Simulation summary

Formula & Symmetry & System & Method & Remark & Result & experimental value \\
\hline
monoclinic In3NPAs & Cm & point defect S_{P} (site 1 of 2), site fraction 1/6 & MACE-MPA-0 (machine-learned potential) & - & substitution energy -0.5 eV & - \\
stannite Cu2CdGeS4 & - & - & r2SCAN meta-GGA & - & highest phonon frequency 393 cm-1; highest longitudinal phonon frequency at gamma 388 cm-1; mean phonon frequency 200 cm-1; Debye temperature of the mean phonon frequency 383 K; widest phonon gap 75 cm-1; zero point energy 37.2 meV/atom & - \\
monoclinic In2GaP2As & Cm & point defect In_{Ga}⁰ (next to 1 As and 3 P), 36-site supercell, all Δμ = 0 relative to the elemental phases & MACE-MPA-0 (machine-learned potential) & - & formation energy 0.2 eV & - \\
trigonal CdRhIO6 & P-31c & - & r2SCAN shifted to the HSE06 gap & - & refractive index at long wavelengths 2.24; electronic permittivity 5.03; refractive index at 589 nm 2.36; birefringence at long wavelengths 0.287; birefringence at 589 nm 0.372; onset of direct absorption at 1 per μm 2.92 eV & - \\
Si23Ta77 glass & - & - & r2SCAN meta-GGA & a learned potential made the glass; this method failed its lab check & total thermal conductivity (100 K) 1.73 W/(m K); total thermal conductivity (150 K) 2.43 W/(m K); total thermal conductivity (200 K) 3.12 W/(m K); total thermal conductivity (250 K) 3.79 W/(m K); total thermal conductivity (400 K) 5.85 W/(m K); total thermal conductivity (500 K) 7.26 W/(m K) & - \\
monoclinic Cu(HSeO3)2 & P21/c & absolute temperature 300 K & r2SCAN+rVV10 & - & median speed (heat carriers) 2.0 km/s & - \\
trigonal Ba3Ga3NbSi2O14 & P321 & - & r2SCAN meta-GGA & - & energy above hull 0.0 meV/atom; cohesive energy 5.93 eV/atom; density 5.03 g/cm³ & - \\
hexagonal ScFe6P4 & P-6m2 & - & r2SCAN meta-GGA & - & net magnetic moment 0.0 μB per atom & - \\
GaAl3N4 & P3m1 & temperature: 300, grain: 20 & Boltzmann equation in PET-MAD, on a structure that the potential relaxed and DFT didn't & - & mean lattice thermal conductivity at 300 K by the Boltzmann equation in a learned potential 142.76 W/(m K); lattice thermal conductivity in its best direction at 300 K by the Boltzmann equation in a learned potential 173.95 W/(m K); lattice thermal conductivity in its worst direction at 300 K by the Boltzmann equation in a learned potential 80.39 W/(m K); ratio of the best direction's lattice thermal conductivity to the worst's at 300 K by the Boltzmann equation in a learned potential 2.16; mean lattice thermal conductivity with one isotope of each element at 300 K by the Boltzmann equation in a learned potential 147.89 W/(m K); mean width of the phonons, as a share of their frequency, at 300 K by the Boltzmann equation in a learned potential 0.20 % & - \\
orthorhombic MoSi & Cmcm & - & r2SCAN meta-GGA & - & shear modulus 124 GPa; Young's modulus 314 GPa; Poisson ratio 0.27; density 7.34 g/cm³; hydrostatic bulk modulus 221 GPa; universal anisotropy index 0.37 & - \\
hexagonal SiO2 & P61 & - & r2SCAN meta-GGA & - & density 2.22 g/cm³; energy above competing phases 7 meV/atom & SiO2 (hexagonal quartz-like): density = 2.65 g/cm³ \\
tetragonal Sc2RhSn & P4/mmm & - & r2SCAN meta-GGA & - & colour CIELAB (L*) 77; colour CIELAB (a*) 0.00; colour CIELAB (b*) 2; colour CIELAB (C*) 2 & - \\